tetragonal ordered HgSn0.5Ge0.5P2 in I-4
functional: WC
cell volume V: 379.9 Å³
number of atoms in the cell: 16

ZrV2 in P63/mmc
functional: r²SCAN
cell volume V: 204.2 Å³
number of formula units Z: 4

Ag4Zn2SnGeS8 in P1
functional: GGA-PBEsol
cell volume V: 345.2 Å³
number of atoms in the cell: 16
volume per atom: 21.57 Å³

rhombohedral LaScS2 in R-3m
functional: r²SCAN
cell volume V (hexagonal axes): 255.9 Å³
number of formula units Z: 3

rhombohedral Al4BN5 in R3m
functional: HSE
cell volume V (hexagonal axes, 30 atoms): 285.3 Å³

tetragonal Ca2Cd3As3 in P4mm
functional: r²SCAN
cell volume V: 186.4 Å³
number of atoms in the cell: 8

36H-SiC in P3m1
functional: OFR2
cell volume V: 750.4 Å³
number of formula units Z: 36
volume per atom: 10.42 Å³

trigonal KInMo2O8 in P-3m1
functional: SevenNet-0 (machine-learned potential)
cell volume V: 230.0 Å³
number of formula units Z: 1
volume per atom: 19.16 Å³

orthorhombic ZrP2S6 in Fdd2
functional: PET-MAD-S 1.6 (machine-learned potential)
cell volume V (Z = 8): 2015 Å³

tetragonal InLiSe in P4/mmm
functional: AM05
cell volume V: 74.66 Å³
number of formula units Z: 1

monoclinic Ga3AlN3Sb in Pm
functional: GGA-PBEsol
cell volume V (8 atoms): 124.7 Å³
volume per atom: 15.59 Å³

hexagonal Cs4KNaAs2 in P-6m2
functional: PET-OMat-S (machine-learned potential)
cell volume V: 356.1 Å³
number of formula units Z: 1

orthorhombic Al2SiO5 in Cmcm
functional: PET-OMat-S (machine-learned potential)
cell volume V: 303.8 Å³
number of formula units Z: 4
volume per atom: 9.493 Å³

trigonal PbMnCdF6 in P312
functional: WC
cell volume V: 144.6 Å³
number of formula units Z: 1
volume per atom: 16.07 Å³

TaNbN2 in P-6m2
functional: GGA-PBEsol
cell volume V: 42.58 Å³
number of atoms in the cell: 4

RuCu4Al2 in I4mm
functional: r²SCAN
cell volume V (Z = 2): 180.2 Å³

trigonal TiSi3O8 in P3m1
functional: SevenNet-l3i5 (machine-learned potential)
cell volume V (12 atoms): 228.2 Å³
volume per atom: 19.01 Å³

chalcopyrite copper indium sulfide
functional: PET-OMAD-S (machine-learned potential)
cell volume V: 332.3 Å³
number of atoms in the cell: 16

trigonal Na2InScO4 in P-3m1
functional: GGA-PBEsol
cell volume V (Z = 1): 117.2 Å³

trigonal Hf3Ru3BiAs2 in P3
functional: DFT-LDA
cell volume V: 150.9 Å³
number of atoms in the cell: 9
volume per atom: 16.77 Å³

monoclinic molybdenum sesquisulfide (Mo2S3) in P2_1/m
functional: HSEsol
cell volume V: 158.3 Å³
number of formula units Z: 2

hexagonal ordered LiSrSb0.5P0.5 in P-6m2
functional: r2SCAN+rVV10
cell volume V (6 atoms): 149.3 Å³

tetragonal Fe4Ni5 in I4/m
functional: GGA-PBEsol
cell volume V (Z = 2): 195.1 Å³

SrHfPt2 in Amm2
functional: PET-OMAD-S (machine-learned potential)
cell volume V (8 atoms): 171.8 Å³

Co2CuIn in P4/mmm
functional: PET-OMat-S (machine-learned potential)
remark: doubtful: it relaxed to a cell whose proportions differ from the given one's by over 8%
cell volume V (Z = 1): 53.99 Å³
volume per atom: 13.50 Å³

orthorhombic In2AlNP2 in Imm2
functional: r²SCAN
cell volume V (12 atoms): 237.1 Å³
volume per atom: 19.76 Å³

cubic perovskite rubidium zinc fluoride in Pm-3m
functional: PET-MAD-S 1.6 (machine-learned potential)
cell volume V (Z = 1): 69.11 Å³

Ga3AlAs4 in P3m1
functional: GGA-PBE
cell volume V: 191.0 Å³
number of formula units Z: 1

orthorhombic PdNiSi2 in Pmn2_1
functional: GGA-PBEsol
cell volume V (8 atoms): 106.0 Å³

tetragonal Sr2FeO3Br in P4/nmm
functional: r2SCAN+U
cell volume V (14 atoms): 241.1 Å³

In in P-3m1
functional: r2SCAN+rVV10
cell volume V: 1381 Å³
number of atoms in the cell: 50
volume per atom: 27.62 Å³

Hf4ZrS9Se in P3m1
functional: HSE06+D3
cell volume V (15 atoms): 347.1 Å³